Computed values

r²SCAN+rVV10 gives triclinic C15H12CoN6O3 in P-1, #2 a ΔE_f of 0.01 eV/atom.

HSE06 hybrid DFT gives orthorhombic GdPS in Pnma, #62 a calculated E_gap of 0.94 eV.

DFT (PBEsol) predicts that the (10-10) surface of MnCoGe in P-62m (15.8 Å film) has a net magnetic moment μ of 1.31 μB/atom.

r²SCAN with HSE06 band edges predicts that F on O's site in K2SrP4O12 in I-4 (site 8g at 0.11 0.69 0.04) has a transition level (+1/-1) above E_v of 4.94 eV and a transition level (+1/-1) below E_c of 2.70 eV.

r²SCAN with HSE06 band edges gives a Sb monovacancy (VSb) in cubic TbPtSb in F-43m, #216 (in the growth environment that most promotes this defect) (remark: further charges may be stable) a formation energy in the +2 charge state with the Fermi level at the valence band maximum of 3.31 eV, a formation energy in the +1 charge state with the Fermi level at the valence band maximum of 2.79 eV, a formation energy in the 0 charge state with the Fermi level at the valence band maximum of 2.97 eV and a formation energy in the -3 charge state with the Fermi level at the valence band maximum of 5.86 eV.

r2SCAN meta-GGA gives hexagonal La10In3Te3 in P-62m, #189 a total spin magnetization with SOC of 1.94 μB per formula unit.

r2SCAN meta-GGA predicts that Cu7Ag in P4/mmm has a Cu 3d projected DOS at the Fermi level (states/eV per Cu atom) of 0.097 and an Ag 4d projected DOS at the Fermi level (states/eV per Ag atom) of 0.051.

r2SCAN meta-GGA gives rhombohedral Ag2BiTeO6 in R-3, #148 a total spin magnetization with SOC of 0.73 μB per formula unit.